DFT results

[r2SCAN+rVV10] LaAcO2Te (P3m1): formation energy per atom = -3.20 eV atom⁻¹